* Ir2La4I3 in P-3m1: r²SCAN+rVV10 volume of the unit cell 298.0 Å³, number of atoms in the cell 9
* Nb2Ti3Ge3 in P63/mcm: r²SCAN cell volume V 268.0 Å³, number of formula units Z 2
* La3Sc2Sn3 in P63/mcm: r²SCAN+rVV10 volume of the conventional unit cell 471.8 Å³, number of formula units Z 2
* Mg3Zn in P63/mmc: r²SCAN unit cell volume 156.7 Å³, number of atoms in the cell 8
* MnTi4 in I4/m: GGA-PBEsol conventional cell volume 150.6 Å³, number of atoms in the cell 10
* rock salt TaC: RPBE unit cell volume (Z = 4) 91.00 Å³
* AlCu3Ca2Si4 in P-4m2: r²SCAN unit cell volume (Z = 1) 164.7 Å³
* cassiterite (SnO2): vdW-DF3-opt2 volume of the conventional unit cell (Z = 2) 73.86 Å³